r²SCAN predicts that SrCaGaSi in Amm2 has a volume-normalised absorption cross-section of a small spherical particle in water over 400–700 nm of 15 μm²/μm³ and a volume-normalised absorption cross-section of a small spherical particle in water over 700–1350 nm of 5.5 μm²/μm³.
r²SCAN predicts that CaY4Au5 in P4/mmm has a volume-normalised absorption cross-section of a small spherical particle in water over 400–700 nm of 33 μm²/μm³ and a volume-normalised absorption cross-section of a small spherical particle in water over 700–1350 nm of 5.6 μm²/μm³.
r²SCAN gives La3Au4Ga7 in C2/m a volume-normalised absorption cross-section of a small spherical particle in water over 400–700 nm of 18 μm²/μm³ and a volume-normalised absorption cross-section of a small spherical particle in water over 700–1350 nm of 3.8 μm²/μm³.
r²SCAN gives Zr3NbIn2 in Cmmm a volume-normalised absorption cross-section of a small spherical particle in water over 400–700 nm of 11 μm²/μm³ and a volume-normalised absorption cross-section of a small spherical particle in water over 700–1350 nm of 4.0 μm²/μm³.